DFT results

[r2SCAN meta-GGA] Ca6SeS4 [C2/m]: volume of the conventional unit cell = 562.2 Å³, number of atoms in the cell = 22
[r2SCAN meta-GGA] BeOsZr [P-62m, hexagonal]: unit cell volume (Z = 3) = 138.2 Å³, volume per atom = 15.36 Å³
[r2SCAN meta-GGA] VNb4N5 [P-6m2]: cell volume (Z = 1) = 104.3 Å³
[r²SCAN+rVV10] MgAl2S4 [Fd-3m]: unit-cell volume (56 atoms) = 1048 Å³
[rVV10] Ba2AsPS6 [R3, rhombohedral]: unit-cell volume (hexagonal axes, 30 atoms) = 803.6 Å³
[r2SCAN meta-GGA] K2ZrWO6 [Fm-3m]: unit cell volume (Z = 4) = 523.6 Å³
[r²SCAN+U] OsFeO4 [Pnc2, orthorhombic]: volume of the unit cell (12 atoms) = 125.9 Å³
[PET-MAD-S 1.6 (machine-learned potential)] Zn2Mg2STe3 [Pmm2, orthorhombic]: unit-cell volume (8 atoms) = 226.1 Å³, volume per atom = 28.26 Å³
[OFR2] SnAlLiSc [Pmmm, orthorhombic]: unit cell volume (4 atoms) = 75.02 Å³, volume per atom = 18.76 Å³
[DFT (PBEsol)] LiAlO2 [Aem2]: volume of the unit cell = 327.3 Å³, number of formula units Z = 8
[r2SCAN meta-GGA] Hf4InS8 [R3m, rhombohedral]: unit cell volume (hexagonal axes, Z = 3) = 1058 Å³, volume per atom = 27.12 Å³
[DFT (PBE)] In2Ag [P-3m1, trigonal]: volume of the conventional unit cell = 70.54 Å³, number of atoms in the cell = 3, volume per atom = 23.51 Å³
[DFT (PBEsol)] Pt5Ni [Pm]: unit cell volume (6 atoms) = 86.89 Å³, volume per atom = 14.48 Å³
[r2SCAN meta-GGA] cubic LaScO3: cell volume V = 66.68 Å³, number of formula units Z = 1
[r2SCAN meta-GGA] khatyrkite (CuAl2): cell volume V = 172.8 Å³, number of formula units Z = 4
[DFT-LDA] ordered Ge0.25Si0.75 [Fmm2, orthorhombic]: unit cell volume (16 atoms) = 339.3 Å³, volume per atom = 21.20 Å³
[r²SCAN+rVV10] Cs3HF2 [I4/mmm, tetragonal]: unit cell volume (Z = 2) = 328.1 Å³, volume per atom = 27.34 Å³
[DFT (PBEsol)] Mg2Fr4TeSe3 [Cm, monoclinic]: unit cell volume = 790.4 Å³, number of formula units Z = 2, volume per atom = 39.52 Å³
[r²SCAN+rVV10] Rb2LiIrH6 [Fm-3m]: cell volume V = 532.8 Å³, number of formula units Z = 4, volume per atom = 13.32 Å³
[r²SCAN+SOC] WRu3Si4 [R3]: conventional cell volume (hexagonal axes) = 319.9 Å³, number of formula units Z = 3
[r2SCAN meta-GGA] Ga3LaO6 [C2/c, monoclinic]: unit cell volume = 492.0 Å³, number of formula units Z = 4, volume per atom = 12.30 Å³
[r²SCAN+rVV10] BiIn5Se [P1, triclinic]: unit cell volume = 1806 Å³, number of atoms in the cell = 63
[r2SCAN meta-GGA] ZrSc4O [C2/c, monoclinic]: cell volume (24 atoms) = 477.4 Å³
[SevenNet-0 (machine-learned potential)] GaNa2BC2 [P-6m2, hexagonal]: cell volume = 76.84 Å³, number of atoms in the cell = 6
[r²SCAN-L] Ta4Nb3 [P6/mmm]: unit cell volume = 130.0 Å³, number of formula units Z = 1, volume per atom = 18.57 Å³
[rev-vdW-DF2] W4S3Se5 [P3m1, trigonal]: unit cell volume = 234.3 Å³, number of formula units Z = 1
[r²SCAN+rVV10] Ti2Cu2Rb3Cl13 [Pmm2, orthorhombic]: conventional cell volume = 496.6 Å³, number of atoms in the cell = 20
[rVV10] ThSrBr6 [C2/m, monoclinic]: unit-cell volume = 599.2 Å³, number of atoms in the cell = 16, volume per atom = 37.45 Å³
[GFN1-xTB (tight binding)] CuAu-ordered GaInP2: volume of the conventional unit cell = 96.25 Å³, number of formula units Z = 1, volume per atom = 24.06 Å³
[MACE-MPA-0 (machine-learned potential)] ZrHf3C2S2 [P3m1, trigonal]: cell volume = 120.5 Å³, number of formula units Z = 1
[BEEF-vdW] Pd3ScCd2 [P4/mmm, tetragonal]: cell volume V = 109.1 Å³, number of atoms in the cell = 6
[SevenNet-l3i5 (machine-learned potential)] Na6Te2O8FCl [Fm-3m]: unit cell volume = 1282 Å³, number of atoms in the cell = 72, volume per atom = 17.81 Å³